| Compound | Space group | Case | Functional | Electron work function [eV] | experiment |
|---|---|---|---|---|---|
| Ta4AlGeC2 (10-11) | P-6m2 | Ge-terminated, with Ta and C beneath | DFT-r2SCAN | 3.9 | - |
| ZrTi2Ni (130) | Cmcm | spin-unpolarized | DFT-r2SCAN | 4.3 | - |
| ScNi5 (10-10) | P6/mmm | Ni-terminated, with 2 Ni beneath | DFT-r2SCAN | 4.9 | - |
| ZnVO3 (01-2) | P-1 | terminated by 2 O, with ZnV, 2 O and VO2 beneath | DFT-r2SCAN | 5.0 | - |
| H2V2O5 (100) | C2/m | thickness t = 17.9 Å | DFT-PBEsol | 5.0 | - |
| FeCo2Pt (100) | I-4m2 | thickness t = 7.2 Å | DFT-PBEsol | 4.9 | - |
| CoCu2Al (11-20) | R3m | thickness t = 6.5 Å | DFT-PBEsol | 4.4 | - |
| V9Ir (010) | C2/m | thickness t = 8.4 Å | r²SCAN+rVV10 | 4.9 | - |
| C15 LaAl2 (211) | - | - | r²SCAN+rVV10 | 3.4 | - |
| Ag2BeSnTe4 (110) | I-42m | BeSnTe2-terminated, with Te beneath | r²SCAN+rVV10 | 5.3 | - |
| hexagonal CoS (10-10) | - | thickness t = 5.7 Å | r²SCAN+rVV10 | 5.4 | CoS (P63/mmc): work function = 4.21 eV (powder, UPS) |
| La4AsS3 (100) | I4/mmm | La4AsS3-terminated, with La4AsS3 beneath | r²SCAN+rVV10 | 2.3 | - |
| TiTaWRu | P4mm | (110) surface, 13.3 Å film | r²SCAN+rVV10 | 4.7 | - |
| CaLa3Au2 (011) | Pmc21 | La-terminated, with La, Au and La beneath | DFT-r2SCAN | 2.7 | - |
| CsCl-type SmZn (111) | - | terminated by a half-occupied layer of Zn, with Sm beneath | DFT-r2SCAN | 3.1 | - |
| HfCu (010) | Cmcm | - | DFT-r2SCAN | 3.7 | - |